Calculated properties

La2CoGeN [P21/m] / DFT (r2SCAN) / C11: 117 GPa / C12: 55.8 GPa / C13: 49.7 GPa / C22: 134 GPa / C23: 60.8 GPa / C33: 134 GPa
ThAsS [No. 129] / DFT (r2SCAN) / C11: 161 GPa / C12: 75.8 GPa / C13: 68.0 GPa / C33: 182 GPa / C44: 52.9 GPa / C66: 60.7 GPa
Mn2FeCr3O8 [No. 166] / r2SCAN+U / C11: 282 GPa / C12: 141 GPa / C13: 129 GPa / C33: 291 GPa / C44: 56.6 GPa / C14: 17.2 GPa
C5H12Br3Cu2N [No. 2] / r2SCAN+rVV10 / C44: 4.7 GPa / C55: 10.1 GPa / C66: 7.7 GPa / C14: 0.7 GPa / C15: -1.4 GPa / C16: 1.3 GPa
MnCo3Zn [No. 63] / DFT (r2SCAN) / C44: 140 GPa / C55: 47.0 GPa / C66: 137 GPa
Sc2Hf2Ag [No. 139] / DFT (r2SCAN) / C11: 150 GPa / C12: 30.5 GPa / C13: 63.9 GPa / C33: 128 GPa / C44: 59.3 GPa / C66: 30.6 GPa
SrPdGa2Ge [No. 63] / DFT (r2SCAN) / C44: 36.7 GPa / C55: 55.4 GPa / C66: 40.8 GPa
HfCu2Al5 [I4/mmm] / DFT (r2SCAN) / C11: 228 GPa / C12: 49.8 GPa / C13: 91.8 GPa / C33: 183 GPa / C44: 100 GPa / C66: 63.5 GPa
BaAu2GeSe4 [No. 23] / r2SCAN+rVV10 / C44: 5.1 GPa / C55: 12.0 GPa / C66: 16.7 GPa
Sr2TcO4 [No. 139] / DFT (r2SCAN) / C11: 283 GPa / C12: 67.6 GPa / C13: 78.2 GPa / C33: 260 GPa / C44: 66.8 GPa / C66: 60.9 GPa
Cs2LiIr(CN)6 [Fm-3m] / DFT (r2SCAN) / C11: 51.4 GPa / C12: 16.2 GPa / C44: 1.5 GPa
Sr2In2Al [No. 12] / DFT (r2SCAN) / C11: 67.3 GPa / C12: 24.6 GPa / C13: 16.1 GPa / C22: 63.0 GPa / C23: 28.2 GPa / C33: 65.7 GPa
Bi2ZnZrO6 [No. 146] / DFT (r2SCAN) (remark: elastically unstable) / C11: 165 GPa / C12: 100 GPa / C13: 32.0 GPa / C33: 113 GPa / C44: 18.0 GPa / C14: 30.0 GPa
T2-Nb5SiB2 / DFT (r2SCAN) / C11: 454 GPa / C12: 109 GPa / C13: 128 GPa / C33: 407 GPa / C44: 165 GPa / C66: 143 GPa
Mg3Zn2In2 [No. 12] / DFT (r2SCAN) / C44: 26.6 GPa / C55: 20.7 GPa / C66: 23.7 GPa / C15: 5.4 GPa / C25: 2.2 GPa / C35: -4.5 GPa
UCo2P2 [P4/nmm] / DFT (r2SCAN) / C11: 295 GPa / C12: 108 GPa / C13: 119 GPa / C33: 334 GPa / C44: 109 GPa / C66: 71.8 GPa
SrCaAg2 [No. 38] / DFT (r2SCAN) / C44: 15.7 GPa / C55: 20.3 GPa / C66: 19.4 GPa
La2Pt6Ge [No. 12] / DFT (r2SCAN) / C11: 239 GPa / C12: 120 GPa / C13: 119 GPa / C22: 254 GPa / C23: 116 GPa / C33: 223 GPa
Ca2AgAl2 [C2/m] / DFT (r2SCAN) / C46: 2.6 GPa
CsBe2F5 [P4132] / DFT (r2SCAN) / C11: 34.4 GPa / C12: 20.9 GPa / C44: 14.0 GPa
calcium pyroborate [No. 14] / DFT (r2SCAN) / C46: -9.2 GPa
Pt4Cu3Ga [No. 139] / DFT (r2SCAN) / C11: 294 GPa / C12: 169 GPa / C13: 194 GPa / C33: 229 GPa / C44: 93.8 GPa / C66: 95.0 GPa
Zr2Rh5Ir [No. 55] / DFT (r2SCAN) / C11: 430 GPa / C12: 108 GPa / C13: 181 GPa / C22: 428 GPa / C23: 181 GPa / C33: 358 GPa
Ba8PdPt2In [No. 10] / DFT (r2SCAN) / C11: 26.7 GPa / C12: 16.0 GPa / C13: 16.6 GPa / C22: 35.0 GPa / C23: 15.5 GPa / C33: 26.9 GPa